Simulation summary

* a-Sb22Ge17Si16Te45: r2SCAN+rVV10 (remark: a learned potential made the glass) mass per unit volume 5.190 g cm⁻³, modulus of elasticity in tension 27.1 GPa, mean number of nearest neighbours 2.90, bond length averaged over all bonds 2.670 Å, formation energy relative to the pure elements 0.0644 eV per atom
* Na2LaAgI6 in No. 164: DFT-PBEsol atomic volume 56.8 Å³/atom
* RuCo3Ag in R3m, at 4 GPa: DFT-r2SCAN atomic volume 12.7 Å³/atom
* La8Zn2Ga in No. 12: DFT-r2SCAN La 5d projected DOS at the Fermi level (states/eV per La atom) 0.91, La 4f projected DOS at the Fermi level (states/eV per La atom) 0.11, Zn 3d projected DOS at the Fermi level (states/eV per Zn atom) 0.011, Ga 4s projected DOS at the Fermi level (states/eV per Ga atom) 0.033, Ga 4p projected DOS at the Fermi level (states/eV per Ga atom) 0.51
* ScCoNi in Imma: DFT-r2SCAN volume dependence of the magnetic moment, ∂ln m/∂ln V 1.73, hydrostatic bulk modulus 145 GPa
* CuCrGeS4 in Imma: DFT-r2SCAN magnetization M 0.00 μB per atom
* ordered Mg0.125Cd0.5Zn0.375Se in No. 156: DFT-r2SCAN enthalpy of formation -0.85 eV per atom
* ZnTi4N3 in P63/mmc: DFT-r2SCAN resistivity ρ at 300 K 67.0 uOhm cm